Computed values

intermetallic Nb6CoAl (No. 200) by DFT-r2SCAN => unscreened free-carrier plasma energy ħω_p 3.71 eV, energy of the lowest plasmon mode 19.76 eV, Q_LSP (−ε′/ε″) at 633 nm 0.34, solar absorptivity of the opaque material 32 %, T_vis of a 10 nm film 15 %, mean interband ε″ (800–2500 nm) 69
CuAg2In4 (C2/m) by DFT-r2SCAN => unscreened free-carrier plasma energy ħω_p 7.31 eV, smallest principal Drude plasma energy ħω_p 6.41 eV, energy of the lowest plasmon mode 10.56 eV, Q_LSP (−ε′/ε″) at 633 nm 1.3, solar absorptivity of the opaque material 18 %, T_vis of a 10 nm film 19 %
dimagnesium germanide (Mg2Ge) (No. 129) by DFT-r2SCAN => unscreened free-carrier plasma energy ħω_p 4.03 eV, smallest principal Drude plasma energy ħω_p 2.89 eV, energy of the lowest plasmon mode 1.00 eV, optical transparency window width ΔE above the plasmon 0.00 eV, solar absorptivity of the opaque material 50 %, T_vis of a 10 nm film 11 %
iridium platinum boride (IrPt3B2) (No. 12) by DFT-r2SCAN => unscreened free-carrier plasma energy ħω_p 5.39 eV, smallest principal Drude plasma energy ħω_p 4.83 eV, energy of the lowest plasmon mode 20.40 eV, Q_LSP (−ε′/ε″) at 633 nm 0.17, solar absorptivity of the opaque material 36 %, T_vis of a 10 nm film 28 %
intermetallic V2CuSn (No. 123) by DFT-r2SCAN => unscreened free-carrier plasma energy ħω_p 3.69 eV, smallest principal Drude plasma energy ħω_p 3.44 eV, energy of the lowest plasmon mode 15.33 eV, solar absorptivity of the opaque material 49 %, T_vis of a 10 nm film 19 %, width of the hyperbolic frequency range 0.00 eV
Sc4PdAu2Zn (R-3m) by DFT-r2SCAN => unscreened free-carrier plasma energy ħω_p 4.29 eV, smallest principal Drude plasma energy ħω_p 3.81 eV, energy of the lowest plasmon mode 12.56 eV, Q_LSP (−ε′/ε″) at 633 nm 0.36, solar absorptivity of the opaque material 42 %, T_vis of a 10 nm film 51 %
molybdenum manganese gallium carbide (MoMnGaC) (No. 187) by DFT-r2SCAN => unscreened free-carrier plasma energy ħω_p 2.84 eV, smallest principal Drude plasma energy ħω_p 2.27 eV, energy of the lowest plasmon mode 20.29 eV, solar absorptivity of the opaque material 45 %, T_vis of a 10 nm film 28 %, width of the hyperbolic frequency range 0.00 eV
intermetallic Ti4Mn3Ga (No. 123) by DFT-r2SCAN => unscreened free-carrier plasma energy ħω_p 3.18 eV, smallest principal Drude plasma energy ħω_p 2.17 eV, energy of the lowest plasmon mode 16.18 eV, solar absorptivity of the opaque material 44 %, T_vis of a 10 nm film 16 %, width of the hyperbolic frequency range 0.00 eV